Simulation summary

[HSE06] tetragonal Ta₄MoW₅ (P4/mmm): calculated bandgap = 0.00 eV
[r2SCAN] olshanskyite (Ca₂[B₃O₃(OH)₆](OH)·3H₂O): mean Bader effective charge QB of Ca = 1.66 e, mean Bader effective charge QB of H = 0.62 e, mean Bader effective charge QB of B = 2.43 e, mean Bader effective charge QB of O = -1.44 e
[r2SCAN] rhombohedral Bi₂ZnPdO₆ (R3): maximum thickness-shear electromechanical coupling coefficient k² = 38.9 %, maximum clamped-film piezoelectric constant e31,f = 3.95 C m⁻², maximum harvesting FOM (e31,f)²/(ε_0ε_r) = 31.4 GPa
[r²SCAN+rVV10 with HSE06 band edges] ML ZrSe₂/RhTe₂ (remark: this method failed a lab check: a barrier's change between two contacts, against spectra): φBn = 0.270 eV, φBp = 0.773 eV
[r2SCAN] Y2CrAgC (P4/mmm): elastic stiffness constant C11 = 193 GPa, elastic stiffness constant C12 = 27.8 GPa, elastic stiffness constant C13 = 40.9 GPa, elastic stiffness constant C33 = 257 GPa, elastic stiffness constant C44 = 46.2 GPa, elastic stiffness constant C66 = 44.4 GPa
[r²SCAN+rVV10] monoclinic Tl₃PaNp₂S₆ (C2/m): magnitude of ms(Pa) with SOC = 0.98 μ_B, magnitude of ms(Np) with SOC = 3.53 μ_B, total ms (with SOC) = 9.59 μB per formula unit
[r²SCAN+SOC] tetragonal RuPt (I4₁/amd): ΔHf = 0.02 eV per atom
[HSE06] hexagonal TaNi₇ (P6̄m2): calculated bandgap = 0.00 eV
[r2SCAN] tetragonal Mo₇Si₃ (P4₂/mmc): ΔHf = -0.26 eV per atom
[r2SCAN] rhombohedral MgPd₆In₈ (R3̄): Pd 4d partial density of states at the Fermi level per eV per Pd atom = 0.16, In 5s partial density of states at the Fermi level per eV per In atom = 0.053, In 5p partial density of states at the Fermi level per eV per In atom = 0.28
[r2SCAN] hexagonal Sc₃NiPt₂In₃ (P6̄2m): number of 5s electrons per indium atom in filled states = 1.2, barycentre of the filled part of the In 5s band referenced to the Fermi energy = -5.99 eV, number of 5p electrons per indium atom in filled states = 2.5, barycentre of the filled part of the In 5p band referenced to the Fermi energy = -2.84 eV
[r2SCAN] beta-hafnium molybdate, +1% biaxial strain parallel to (001): lowest Γ-point phonon frequency excluding acoustic modes (imaginary reported as negative) = 68.44 cm^-1, one-third of the trace of the high-frequency dielectric tensor = 4.440, long-wavelength index of refraction (isotropic average) = 2.107
[HSE06] monoclinic Sn₃SSeTe (C2), C2 ordering, 71% unlike pairs (remark: doubtful: it includes the strain energy of another functional's geometry): E − E(Imm2 ordering) = -2.924 meV atom⁻¹
[r²SCAN+rVV10] monoclinic CrTeSe₄ (C2/m), at T = 600 K: lattice heat conductivity = 4.1 W m⁻¹ K⁻¹, isotopically pure lattice thermal conductivity = 4.2 W m⁻¹ K⁻¹, lattice thermal conductivity at a grain size of 100 nm = 3.0 W m⁻¹ K⁻¹, lattice thermal diffusivity = 2.4 mm²/s, CV = 1.69 MJ/(m³ K), heat-capacity-weighted anharmonic linewidth-to-frequency ratio in percent = 2.3
[r²SCAN+rVV10] Pr (0001)/cubic TaN (100) stack: work of separation (WoS) = 2.55 J/m^2, shortest interfacial contact distance = 2.51 Å, Φ(Pr) − Φ(TaN) = 0.333 eV
[r²SCAN+rVV10, against HSE06's band edges] monoclinic Tl₂CS₃ (thallium(I) trithiocarbonate) (C2/c), P_S: deepest defect level measured from the nearest band edge = 1.05 eV, donor depth below Ec = 1.58 eV, dopant acceptor ionization energy EA − EV = 1.05 eV
[r2SCAN] Ra3HgNb2O9 (P-3m1): VB1–VB2 splitting = 0.00 eV
[G₀W₀@r²SCAN (with r²SCAN's spin-orbit coupling added)] NaBiS2 (R-3m): calculated spin-orbit-corrected G0W0 minimum direct gap = 1.85 eV, calculated difference between the direct and fundamental band gaps (G0W0+SOC) = 0.14 eV
[r2SCAN] orthorhombic BaTa₂O₆ (barium metatantalate) (Pmma), (001) surface plane, terminated by half a layer of O, with O beneath: perpendicular relaxation of the outermost oxygen atoms away from the slab's central plane = 0.08 Å
[r2SCAN] MnFe2ZnN (P4/mmm), +2% biaxial strain in the (110) plane: lowest Γ-point phonon frequency excluding acoustic modes (imaginary reported as negative) = 135.2 cm^-1
[r2SCAN] orthorhombic NiRh₂Ir₂ (Immm): Curie-Weiss temperature θCW = 14 K
[HSE06] BeSe₀.₈₉₂S₀.₁₀₈ (F4̄3m), statistically disordered mixed crystal: calculated bandgap = 3.51 eV
[r2SCAN] 6H-Ba₄Ta₂O₉ (P6₃/m): Pugh's ductility index (B/G) = 2.37, longitudinal wave speed cL = 4.42 km s⁻¹, transverse speed of sound = 2.30 km s⁻¹, average speed of sound = 2.57 km s⁻¹, Debye temp. = 293 K, minimum lattice thermal conductivity κ_min = 0.74 W m⁻¹ K⁻¹
[r2SCAN] tetragonal Ca₃Ag₂ (P4/mbm): mean Bader effective charge QB of Ca = 1.17 e, mean Bader effective charge QB of Ag = -1.75 e
[HSE06+BSE] cubic Ag₃TlTiS₄ (P4̄3m): exciton binding energy (lowest direct state) = 0.591 eV, first bright exciton energy EX = 2.536 eV
[r²SCAN+U] NaV2O4 (Pmmn): number of 3d electrons per vanadium atom in filled states = 3.0, DOS-weighted average of E − E_VBM over occupied V 3d states = -3.61 eV, number of 2p electrons per oxygen atom in filled states = 5.0, DOS-weighted average of E − E_VBM over occupied O 2p states = -4.62 eV
[HSE06] K2ZnSi2O6 (C2221): calculated bandgap = 5.99 eV
[r²SCAN with HSE06 band edges] Zr3O3N2 (Cmcm), Cl on O's site, site 8f at 0 0.04 0.12: unpaired electron number in the q = +1 state = 0.00, unpaired electron number in the q = 0 state = 1, unpaired electron number in the q = -1 state = 0.00
[r²SCAN+rVV10] Au2SeS (Cm): NN Au–S separation = 2.31 Å, NN Au–Se separation = 2.42 Å
[r2SCAN] monoclinic Ge(TeO₃)₂ (P2₁/c), (010) surface plane, O-terminated, with O, TeO and Ge beneath, from the bulk band edges: surface IP = 8.35 eV
[r2SCAN] hexagonal UMo₁₃P₉ (P6̄m2): calculated Eg (with SOC) = 0.00 eV
[PBEsol] orthorhombic FePt (iron platinum) (Pmma), V_Fe×, iron-rich, 32 atoms/cell: formation enthalpy = 1.61 eV